First-principles data

[TASK] tetragonal Al2GeS in I-42d, under 2 GPa: computed minimum direct band gap = 2.274 eV
[r2SCAN+rVV10] trigonal CdPdSeO6 in P-31c: net magnetic moment μ = 0.0 μB per atom
[r²SCAN] tetragonal KCu2InF8 in I422: Cu–F nearest-neighbor distance = 1.89 Å, In–F nearest-neighbor distance = 2.20 Å, K–F nearest-neighbor distance = 2.59 Å
[r²SCAN] monoclinic B4C in Cm: elastic modulus c46 = 36.2 GPa